{"compound": "orthorhombic Sc5Mg4Zn2", "space_group": "Pbam, no. 55", "method": "DFT-r2SCAN", "E_form [eV atom⁻¹]": -0.15}
{"compound": "triclinic Ni14Pd2Si16C", "space_group": "P1, no. 1", "system": "nonmagnetic calculation", "method": "DFT-r2SCAN", "E_form [eV atom⁻¹]": -0.37}